DFT results

crystal, symmetry, functional, remark, result
RbPdPb, P21/m, DFT-PBEsol, -, net moment 0.00 μB/formula unit
Sc₃Sb₂S, P3̄m1, DFT-r2SCAN, -, magnetic moment 0.00 μB per formula unit
YMnRuSi2, I-4m2, HISS, -, total spin moment 3.10 μB/formula unit
Al₅As₃S₃, I2₁2₁2₁, r²SCAN+rVV10, -, total spin moment 0.00 μB per formula unit
A15 V₃Ga, -, optB88-vdW, -, net magnetic moment 0.00 μB per formula unit
Fe2SiO4, Pnma, r²SCAN+U, -, magnetic moment 0.00 μB/formula unit
CrSI, F-43m, r²SCAN+rVV10, -, magnetic moment 3.0 μB per formula unit
ZnInO(PO4), P212121, r²SCAN+rVV10, -, net magnetic moment 0.00 μB per formula unit
NiCoSe₆, P1̄, DFT-r2SCAN, -, total spin moment per formula unit 0.00 μB
CaFeRuGe₂, I4̄m2, DFT-HSE06, -, magnetic moment 2.76 μB/formula unit
Ca₃Ga₂N₄, I4₁/acd, DFT-r2SCAN, -, total magnetic moment 0.00 μB/formula unit
SrCaSe₂, R3̄m, r²SCAN+rVV10, -, net moment per formula unit 0.00 μB
C₁₂TeF₁₀, P2₁, r²SCAN+D4, -, total magnetic moment per formula unit 0.00 μB
AlSb, P4₂/mnm, r²SCAN+rVV10, -, net magnetic moment 0.00 μB per formula unit
LaAgAu, Cmcm, DFT-r2SCAN, -, net moment 0.00 μB per formula unit
CaMn₃V₄O₁₂, C2/m, r²SCAN+U, -, net magnetic moment 19.0 μB per formula unit
Pb₂FeTaO₆, P4/mmm, WC, not the ground state, magnetic moment 4.06 μB/formula unit
ZnMn₂Se₄, Fd3̄m, DFT-PBEsol, -, total spin moment 7.56 μB per formula unit
HgZnNi₂F₈, Cmmm, r²SCAN+U, -, net moment per formula unit 0.00 μB
TlPm₃Te₂, C2/c, r²SCAN+rVV10, 4f moments left out, magnetic moment per formula unit 0.00 μB
SrYScHf2N5, P63mc, DFT-r2SCAN, -, magnetic moment 0.00 μB/formula unit
GaSO3Cl2F, P-1, r²SCAN+rVV10, -, net moment per formula unit 0.00 μB
CdFeTi2O6, Pmc21, DFT-r2SCAN, -, total magnetic moment 0.00 μB/formula unit
C₄N₅S₃, P1̄, r²SCAN+rVV10, -, magnetic moment 0.00 μB per formula unit
Ta2NbCo3Ge2Si, Amm2, DFT-PBEsol, another spin order may be lower, net magnetic moment 1.10 μB/formula unit
AlSiCN, Pmn2₁, optB86b-vdW, -, net magnetic moment per formula unit 0.00 μB
InAs₃Te₆, Cm, HSEsol, -, magnetic moment per formula unit 0.00 μB
Heusler Co₂MnGa, Fm3̄m, DFT-PBEsol, -, net magnetic moment 4.07 μB/formula unit
CaY₅Mg₆, Immm, DFT-r2SCAN, -, total spin moment 0.05 μB/formula unit
Rb₈Co₃O₈, C2/m, DFT-r2SCAN, the magnetic order is undecided, magnetic moment per formula unit 0.00 μB
SbI₂Cl, P1̄, r²SCAN+rVV10, -, magnetic moment per formula unit 0.00 μB
AgAsS, Pnma, DFT-r2SCAN, -, net magnetic moment 0.00 μB per formula unit